Computed values

## Ta5MnRu4 (P4/mmm, tetragonal)
DFT-r2SCAN results
average Ta Bader charge: 1.10 e
average Mn Bader charge: -0.67 e
average Ru Bader charge: -1.21 e

## Cu2CdSiSe0.417S3.583 (Pmn2_1, orthorhombic), random mixed crystal
DFT-HSE06 results
theoretical E_gap with SO coupling: 2.25 eV
theoretical bandgap bowing coefficient b: 0.00 eV

## Zr6FeSi2 (P-62m, hexagonal)
r2SCAN + SOC results
magnetization due to electron spin: 0.17 T

## a-Hf14.4Ti10.6Al5.1Zr4.1O65.8
r2SCAN+rVV10 results
remark: a learned potential made the glass
mass density (ρ): 6.50 g/cm^3